DFT results

compound	symmetry	method	result
HfGeTi2O8	P422	PET-OMat-S (machine-learned potential)	unit cell volume (12 atoms) 121.6 Å³
Fr2LiPS4	Fddd	r2SCAN+rVV10	unit cell volume (Z = 8) 1944 Å³; volume per atom 30.38 Å³
LaScAsTe	R3m	OFR2	unit cell volume (hexagonal axes, 12 atoms) 316.7 Å³; volume per atom 26.39 Å³
Ta5NbC6	P-6	MACE-MPA-0 (machine-learned potential)	unit cell volume (12 atoms) 147.7 Å³
MgTa3B8	P6/mmm	r2SCAN-L	unit cell volume (Z = 1) 111.1 Å³
MnPb8O	Cm	r2SCAN	unit cell volume (40 atoms) 1093 Å³
Cd3Se2Te	P3m1	r2SCAN+SOC	unit cell volume (Z = 2) 370.9 Å³; volume per atom 30.91 Å³
CrAu5	P-3m1	r2SCAN	unit cell volume 206.9 Å³; number of formula units Z 2; volume per atom 17.24 Å³
BiOS	I4/mmm	r2SCAN+rVV10	unit cell volume (Z = 4) 223.9 Å³
Y4SbS3	Cmmm	HISS	unit cell volume (16 atoms) 368.2 Å³
Ba2YIrO6	Fm-3m	r2SCAN	unit cell volume (40 atoms) 583.2 Å³; volume per atom 14.58 Å³
Mg2TeSe	R3m	r2SCAN	unit cell volume (hexagonal axes, 12 atoms) 357.4 Å³